Compound, Space group, Functional, Linear specific heat coefficient γ [mJ/(mol K²)]
Co4 Ni1 Pd1, "P2/m, No. 10", PBEsol+DMFT, 108.42